Computed values

Ho on Ag's site in Ag2InAlO4 (space group P-3m1) was studied in r2SCAN with HSE06 band edges (remark: further charges may be stable; 4f levels left out), where its double donor level (2+/+) above Ev equals 1.98 eV and its double donor level (2+/+) below Ec equals 0.06 eV.
Cu_i in a-Nb28.57O71.43 (site-averaged) was studied in r2SCAN (remark: the same calculation in HSE06 failed its lab check; a learned potential made the glass), where its triple donor level (3+/2+) above Ev equals 0.66 eV, its double donor level (2+/+) above Ev equals 1.79 eV, its donor level (+/0) above Ev equals 3.07 eV, its acceptor ionization energy (0/−) equals 3.15 eV and its transition level (+/−) above Ev equals 3.12 eV.
Sc_Ca in orthorhombic CaSc2O4 (space group Cmcm) was studied in HSE06, where its donor level (+/0) above Ev equals 4.46 eV and its donor ionization energy (+/0) equals 0.03 eV.
Zn_Te in monoclinic Mg2ZnTe3 (space group Cc) (Wyckoff position 4a (0.38, 0.08, 0.14)) was studied in DD-RSH-CAM, where its double donor level (2+/+) above Ev equals 1.60 eV, its double donor level (2+/+) below Ec equals 1.94 eV, its donor level (+/0) above Ev equals 1.70 eV, its donor ionization energy (+/0) equals 1.84 eV, its acceptor ionization energy (0/−) equals 2.49 eV and its acceptor level (0/−) below Ec equals 1.05 eV.